Simulation summary

crystal, symmetry, system, functional, "electron mobility from full matrix elements, along the best axis [cm²/(V s)]", "electron mobility in the basal plane, where the crystal is tetragonal, trigonal or hexagonal [cm²/(V s)]", "electron mobility along c, where the crystal is tetragonal, trigonal or hexagonal [cm²/(V s)]", "weighted electron mobility, the mobility times the density-of-states mass to the power 3/2 [cm²/(V s)]", momentum relaxation time of electrons [fs], "size of the Seebeck coefficient with 10¹⁸ electrons per cm³, by that model [μV/K]"
TlNdS2, "R-3m, No. 166", carriers: electrons, "PBEsol, with HSE06's band energies", 17, 17, 8, 66, 9, 610